Li4FeRhO6 [C2] / HSE06 / theoretical least direct gap 0.78 eV
single-layer HfSe2 on a Mg(0001) electrode / r2SCAN+rVV10 with HSE06 band edges (remark: this method failed a lab check: a barrier's change between two contacts, against spectra) / electron barrier 0.200 eV / hole barrier 0.936 eV
MgN2Zr [#141], (110) facet, 11.0 Å thin film / HISS / surface ionization energy 4.70 eV
C2SeSnTi4 [#187], same cell size and shape as Zr4SnC2Se / GGA-PBEsol (remark: doubtful) / resistivity from phonons at 300 K (along c) 184.4 μΩ cm
Co5FePd2 [#156], (11-20) facet, 5.1 Å thin film / HSE06 (remark: doubtful: the cells may be in different spin or electronic states, so their differences needn't come from the stated change) / density of states within about 0.2 eV of the Fermi level 0.159 states/eV per atom / spin polarisation near the Fermi level 22.78 % / largest spin moment on one atom 3.350 μB
Bi2K2MgSr [#26] / r2SCAN+rVV10 / formation energy -0.75 eV per atom
AgScP2S6 [P-31c], F on S's site, in the growth that favours it most / r2SCAN+rVV10 with HSE06 band edges / formation energy with Fermi level at valence band top (charge -1) 2.94 eV
B3GaInSb5 [#8] / MACE-MPA-0 (machine-learned potential) / shear modulus (Hill average) 26.01 GPa / Young's modulus (Hill average) 69.32 GPa / Poisson's ratio (Hill average) 0.333 / Vickers hardness (empirical estimate) 3.927 GPa / longitudinal speed of sound in a polycrystal 4.187 km/s / transverse speed of sound in a polycrystal 2.096 km/s
ordered K1.5Na0.5BeF4 [#164] / r²SCAN (remark: has imaginary modes) / most imaginary phonon frequency -38 cm-1 / highest phonon frequency 982 cm-1 / highest longitudinal phonon frequency at gamma 982 cm-1
ordered SrZr0.5Ti0.5O3 [#225] / r²SCAN / field gradient Vzz (Sr) 0.00 ×10²¹ V/m² / field gradient Vzz (Zr) 0.00 ×10²¹ V/m² / field gradient Vzz (Ti) 0.00 ×10²¹ V/m² / field gradient Vzz (O) -0.31 ×10²¹ V/m² / field gradient's asymmetry (O) 0.00 / quadrupole coupling size (O) 0.191 MHz
C2InSiTi4 [#187] / r²SCAN / elastic constant (C11) 309 GPa / elastic constant (C12) 75.8 GPa / elastic constant (C13) 77.7 GPa / elastic constant (C33) 299 GPa / elastic constant (C44) 115 GPa
Mg2RhSr [#63] / r²SCAN / elastic constant (C11) 75.4 GPa / elastic constant (C12) 25.5 GPa / elastic constant (C13) 39.9 GPa / elastic constant (C22) 56.0 GPa / elastic constant (C23) 21.8 GPa / elastic constant (C33) 71.9 GPa
ErNaO2 [#15], chromium substituting for erbium, 4e site (0, 0.31, 0.25) / r2SCAN with HSE06 band edges / unpaired electrons outside 4f shells (charge +3) 0.00 / unpaired electrons outside 4f shells (charge +2) 1 / unpaired electrons outside 4f shells (charge +1) 2 / unpaired electrons outside 4f shells (charge 0) 3 / unpaired electrons outside 4f shells (charge -1) 4 / unpaired electrons outside 4f shells (charge -2) 5
LaO6Y3 [#5], missing oxygen atom, direct coordinates 0.11 0.4 0.7, Wyckoff symbol 4c / r2SCAN with HSE06 band edges (remark: further charges may be stable) / emission width at 300 K (hole capture at charge +1) 0.59 eV
AgO7ScV2 [#5] / r²SCAN / elastic constant (C11) 157 GPa / elastic constant (C12) 70.8 GPa / elastic constant (C13) 85.0 GPa / elastic constant (C22) 105 GPa / elastic constant (C23) 82.7 GPa / elastic constant (C33) 158 GPa
Pna21 ZnSiN2(010) on Pnma Ca2Ge(001) / r2SCAN+rVV10 / work of separation 1.65 J/m² / shortest distance across 1.94 Å / interface dipole 1.74 eV
LaNiSi2 [#63] / PBEsol+DMFT at 600 K with a fixed double counting / magnetic ions' share of the states at the poorer edge of the gap by DMFT, taken as 0 if there is no gap or a wide band sets it 0.00 %
AgBaSb [#160] / r2SCAN+rVV10 shifted to the HSE06 gap / theoretical onset above band gap 0.61 eV / onset of direct absorption at 10 per μm 1.75 eV / direct absorption at 589 nm 37 per μm / efficiency of an ideal solar cell 0.5 μm thick by direct absorption 6.8 %
Ba4PdZn3 [#25], indium substituting for zinc (site 3 of 3), substituted fraction x = 1/12 / r²SCAN / lattice constant a 4.742 Å / lattice constant b 4.810 Å / lattice constant c 12.28 Å / mean distance from the doped site to its 2 nearest neighbours 2.813 Å / change in volume per atom 1.073 %
CuAl2-type dimanganese boride / r²SCAN / bulk modulus 218 GPa
Cl5HK2Sn [#36] / r2SCAN+rVV10 / nearest neighbours (H–Cl) 1.30 Å / nearest neighbours (Sn–Cl) 2.76 Å / nearest neighbours (K–Cl) 3.04 Å
AlGa3N3Sb [#8], same cell size and shape as In3AlN3Sb / r²SCAN / lowest optical phonon at the zone centre (negative if imaginary) -65.25 cm⁻¹
CeCu2P2 [#164] / r²SCAN / band centre from the valence band top (filled shells, P 3p) -3.14 eV
lanthanum trifluoride [#176] / DD-RSH-CAM with spin-orbit coupling / theoretical excess of the least direct gap over the band gap by DD-RSH-CAM 0.00 eV
C17H11NO [#7] / r2SCAN+rVV10 shifted to the HSE06 gap / theoretical onset above band gap 0.03 eV / onset of direct absorption at 10 per μm 2.42 eV / direct absorption at 589 nm 0.00 per μm / efficiency of an ideal solar cell 0.5 μm thick by direct absorption 13.6 %
Au2CuPt3 [#164] / r²SCAN / absorption of a small sphere in water (400 to 700 nm) 18 μm²/μm³ / absorption of a small sphere in water (700 to 1350 nm) 3.8 μm²/μm³
Ga7Te10 [R32], interstitial Zn / the study of a defect in DD-RSH-CAM (with r2SCAN+rVV10's lattice and size correction) / defect's donor level by DD-RSH-CAM, below the conduction-band bottom 0.57 eV / defect's deepest level by DD-RSH-CAM, from the nearer band edge 0.57 eV
Al2Ba3Ge3 [#63] / r²SCAN / states at the Fermi level 0.18 per eV per atom
Ir4MgZn8 [#139] / r²SCAN / formation energy -0.27 eV per atom
In2RhRu [#225] / r²SCAN / electrons per atom (filled shells, In 5p) 2.0 / band centre from the Fermi level (filled shells, In 5p) -3.80 eV
H6K3Y [#14] / r²SCAN / bulk modulus 18 GPa
CaO6RhSr2 [#225] / HSE06 / theoretical band gap 0.91 eV